Simulation summary

Q: What does DFT-LDA give for Li₂SnTe₃ (space group No. 44)?
A: The cell volume (12 atoms) is 362.9 Å³ and the volume per atom is 30.24 Å³.

Q: What does revPBE give for δ-AuSn (space group P63/mmc)?
A: The unit-cell volume (Z = 2) is 97.55 Å³ and the volume per atom is 24.39 Å³.

Q: What does r²SCAN give for Pb₇Sn₂ (space group No. 162)?
A: The unit cell volume is 273.8 Å³, the number of formula units Z is 1 and the volume per atom is 30.42 Å³.

Q: What does MACE-MPA-0+D3(BJ) (machine-learned potential) give for strontium zinc tantalate (Sr₃ZnTa₂O₉) (space group No. 164)?
A: The cell volume V is 196.9 Å³ and the number of formula units Z is 1.

Task: estimate the r2SCAN+U result for Ba₂CoUO₆ (space group No. 225).
Answer: cell volume V (40 atoms) 591.6 Å³

Q: What does r2SCAN+rVV10 give for HgAuTe2 (space group C2/m)?
A: The unit cell volume is 218.2 Å³ and the number of atoms in the cell is 8.

Q: What does GGA-PBEsol give for Ba₂PtAl (space group No. 160)?
A: The cell volume V (hexagonal axes, 12 atoms) is 441.6 Å³.

Task: estimate the HSE result for B8 aluminum arsenide.
Answer: volume of the conventional unit cell (Z = 2) 72.02 Å³

Q: What does PET-OMat-S (machine-learned potential) give for Ni₁₈Al₄GaSi (space group No. 139)?
A: The unit cell volume (Z = 2) is 536.2 Å³.

Task: estimate the r²SCAN result for NiAgIn₄ (space group No. 123).
Answer: cell volume V 129.5 Å³ and number of formula units Z 1

Q: What does MEAM (force field) give for Co₃Pd (space group No. 44)?
A: The cell volume V (Z = 2) is 99.07 Å³.

Q: What does r²SCAN give for MnCo₂Ga₄ (space group No. 123)?
A: The unit cell volume is 95.62 Å³ and the number of formula units Z is 1.

Q: What does r²SCAN give for MoMn4Ru (space group F-43m)?
A: The unit cell volume (Z = 4) is 318.0 Å³.

Q: What does GGA-PBE give for LiNiP₃O₉ (space group No. 146)?
A: The conventional cell volume (hexagonal axes, Z = 3) is 622.1 Å³.

Task: estimate the r²SCAN result for In₄Al₄N₂As₃P₃ (space group No. 8).
Answer: volume of the unit cell 667.7 Å³ and number of formula units Z 2

Task: estimate the PET-OMAD-S (machine-learned potential) result for Sn₆TeSe (space group No. 25).
Answer: volume of the unit cell 443.9 Å³ and number of formula units Z 2

Task: estimate the GGA-PBE result for lanthanum yttrium oxide (LaYO₃) (space group No. 156).
Answer: unit cell volume 76.11 Å³ and number of formula units Z 1

Task: estimate the r2SCAN+U result for chromium(II,III) fluoride (Cr₂F₅) (space group No. 15).
Answer: volume of the conventional unit cell (28 atoms) 357.6 Å³

Q: What does r²SCAN give for InAl (space group No. 227)?
A: The volume of the unit cell is 347.6 Å³, the number of formula units Z is 8 and the volume per atom is 21.73 Å³.

Task: estimate the r2SCAN+D3(BJ)-ATM result for Cs2GaCl5 (space group I4mm).
Answer: volume of the unit cell (Z = 2) 540.5 Å³ and volume per atom 33.78 Å³

Q: What does GGA-PBEsol give for SrAg2Te2 (space group C2/c)?
A: The cell volume V (Z = 4) is 599.2 Å³.

Q: What does r²SCAN give for Pu3Pb (space group P4mm)?
A: The conventional cell volume is 107.8 Å³ and the number of formula units Z is 1.

Task: estimate the vdW-DF3-opt1 result for La5SbBi4 (space group I4/m).
Answer: unit cell volume 703.5 Å³ and number of atoms in the cell 20

Task: estimate the vdW-DF-cx result for LiAuS (space group No. 67).
Answer: volume of the conventional unit cell (Z = 4) 225.5 Å³ and volume per atom 18.79 Å³